Calculated properties

With r²SCAN+rVV10, we obtain for Ta2AuS6 (space group C2/m, No. 12) an avg. Bader charge (Au) of 0.24 e, an avg. Bader charge (Ta) of 2.08 e and an avg. Bader charge (S) of -0.73 e.

Calculations on MoWV3 (space group C2/m, No. 12) with DFT (r2SCAN) yield an avg. Bader charge (V) of 0.54 e, an avg. Bader charge (W) of -0.96 e and an avg. Bader charge (Mo) of -0.66 e.

With DFT (r2SCAN), we obtain for In2RhBa3 (space group C2/c, No. 15) an avg. Bader charge (Ba) of 1.09 e, an avg. Bader charge (Rh) of -1.35 e and an avg. Bader charge (In) of -0.95 e.

With r²SCAN+U, we obtain for Pd2Co2O7 (space group Fd-3m, No. 227) an avg. Bader charge (Co) of 1.53 e, an avg. Bader charge (Pd) of 1.54 e and an avg. Bader charge (O) of -0.88 e.

With DFT (r2SCAN), we obtain for CeK2Si6O15 (space group C2/c, No. 15) an avg. Bader charge (K) of 0.89 e, an avg. Bader charge (Ce) of 2.51 e, an avg. Bader charge (Si) of 3.34 e and an avg. Bader charge (O) of -1.62 e.

With DFT (r2SCAN), we obtain for Hf3Fe8Ge (space group R3m) an avg. Bader charge (Hf) of 1.38 e, an avg. Bader charge (Fe) of -0.45 e and an avg. Bader charge (Ge) of -0.52 e.

Calculations on YMg2Pd4Sn (space group R-3m) with DFT (r2SCAN) yield an avg. Bader charge (Y) of 1.70 e, an avg. Bader charge (Mg) of 1.57 e, an avg. Bader charge (Pd) of -1.29 e and an avg. Bader charge (Sn) of 0.31 e.

With DFT (r2SCAN), we obtain for Rh5FeSc2B2 (space group P4/mbm, No. 127) an avg. Bader charge (Sc) of 1.65 e, an avg. Bader charge (Fe) of 0.59 e, an avg. Bader charge (Rh) of -0.72 e and an avg. Bader charge (B) of -0.14 e.

With DFT (r2SCAN), we obtain for Rh4CrTi5 (space group P4/mmm, No. 123) an avg. Bader charge (Ti) of 1.34 e, an avg. Bader charge (Cr) of -0.84 e and an avg. Bader charge (Rh) of -1.47 e.

Calculations on Ca7CuPt2O12 (space group C2) with DFT (r2SCAN) yield an avg. Bader charge (Ca) of 1.58 e, an avg. Bader charge (Cu) of 1.06 e, an avg. Bader charge (Pt) of 1.45 e and an avg. Bader charge (O) of -1.25 e.

With DFT (r2SCAN), we obtain for AuIrRh2 (space group P4/mmm, No. 123) an avg. Bader charge (Rh) of 0.10 e, an avg. Bader charge (Ir) of -0.03 e and an avg. Bader charge (Au) of -0.18 e.

Calculations on ZrLa3Na3Te8 (space group R-3m, No. 166) with r²SCAN+rVV10 yield an avg. Bader charge (Na) of 0.85 e, an avg. Bader charge (La) of 1.74 e, an avg. Bader charge (Zr) of 1.88 e and an avg. Bader charge (Te) of -1.21 e.